Compound & Symmetry & Case & Method & Mean distance from the doped site to its 6 nearest neighbours [Å] & Change in volume per atom [%] \\
\hline
W4MoN5 & P-6m2 & Bi substituting for W (site 1 of 2), 1 in 16 & r2SCAN & 3.036 & 13.84 \\